Computed values

* Al0.34Ti0.13Te0.53Ox glass: r2SCAN+rVV10 (remark: a learned potential made the glass) mass density 4.67 g/cm³